Calculated properties

Formula  Space group  Functional  Average energy of a set of vacancies [eV]
Ca₅Zn₆  Cmmm  r2SCAN  1.09
Co₃Ni₅  Cmmm  r2SCAN  1.63
C54 TiSi2  Fddd  r2SCAN  2.47
WTcIr₂  Ama2  r2SCAN  3.11
orthorhombic MnNiGe  -  r2SCAN  1.11
Mn₃Co₃Ga₂  Pmmm  r2SCAN  1.28
ThFeAl4  Cmcm  r2SCAN  1.36
La₃Pd₄Si₄  Immm  r2SCAN  1.76